Computed values

At the PBEsol + SOC level, BaGe3Pt (I4mm, No. 107) shows a plasma frequency ω_p of 4.4 eV, a ⟨v_F²⟩^(1/2) of 0.72 ×10⁶ m/s, an electron–phonon coupling-weighted log-average phonon energy ħω_log of 14 meV, a λ-weighted rms phonon frequency √⟨ω²⟩ of 17 meV, a product λ⟨ω²⟩ of electron-phonon coupling strength and mean-square phonon energy of 98 meV² and a λ-weighted median phonon energy of 16 meV. According to HSE06, BBiMgO6Si (P2_1/c, No. 14) has a magnetic moment of 0.00 μ_B/atom. According to optB88-vdW, Br_Te in Bi3Pt2Te (P-3, No. 147) (1 out of 6) (remark: doubtful: it includes the strain energy of another functional's geometry) has a substitutional energy of 0.17 eV. At the r2SCAN level, Hf_Zr in F4Zr (I4_1/amd, No. 141) (1 out of 8) shows a calculated widest band gap in the vicinity of the Fermi level of 6.541 eV and a calculated HOMO-LUMO energy gap ΔE_HL of 6.541 eV. According to rev-vdW-DF2, COP2Se2 (P2_12_12_1, No. 19) (remark: doubtful) has a directionally averaged hole effective mass (harmonic mean) of 4.598 m_e. At the HSE06 level, KLiNb2S6 (R3) (+2% biaxial strain in the (10-10) plane) shows a calculated bandgap of 2.00 eV. According to r²SCANh, BaNbO6Ta (P2/m, No. 10) has a magnetic moment of 0.00 μ_B/atom. At the CHGNet 0.3.0 (machine-learned potential) level, AgCu3Sr4 (Pmm2, No. 25) (under uniaxial strain of -1% in the [100] direction) shows a strain energy of 0.194 meV per atom and a σ (uniaxial, tension positive) of -0.206 GPa. At the PBEsol level, Ag9Ba (C2/m, No. 12) shows a ΔH_f of 0.02 eV atom⁻¹. At the r²SCAN+D3(BJ) level, AsClSe (P3m1, No. 156) (remark: without LO-TO splitting) shows a highest optical phonon frequency at Γ of 281 cm⁻¹. According to r2SCAN, AlMgPd4Sc2 (P4/mmm, No. 123) has an interband ε_2 at 0.5 eV of 56, an interband ε_2 at 0.75 eV of 40, an interband ε_2 at 1 eV of 22, an interband ε_2 at 1.25 eV of 10, an interband ε_2 at 1.5 eV of 5.2 and an interband ε_2 at 2 eV of 6.5. According to r²SCAN+DMFT on the frontier bands at 600 K, 3R-NbSe2 (R3m) has a z component of the instantaneous local moment in frontier-band DMFT of 0.96 μ_B. According to r2SCAN, Ca2F2S (P-3m1, No. 164) (absolute temperature 600 K) has a cutoff frequency for 50% of the phonon heat transport of 103 cm⁻¹ and a cutoff frequency for 90% of the phonon heat transport of 226 cm⁻¹. According to r²SCAN with HSE06 band edges, H_i in H4Rb2Zn (Pnma, No. 62) (remark: further charges may be stable) has a transition level ε(+/-) measured from the VBM of 3.22 eV and a transition level ε(+/-) measured down from the CBM of 1.97 eV. According to r²SCAN+rVV10, As3In2Rb2 (C2/m, No. 12) has an In 5s projected DOS at the Fermi level (states/eV per In atom) of 0.051, an In 5p projected DOS at the Fermi level (states/eV per In atom) of 0.050, an As 4s projected DOS at the Fermi level (states/eV per As atom) of 0.014 and an As 4p projected DOS at the Fermi level (states/eV per As atom) of 0.11. At the r2SCAN level, Ca3Co4Ga2 (C2/m) shows a magnetic moment of 0.47 μ_B/atom.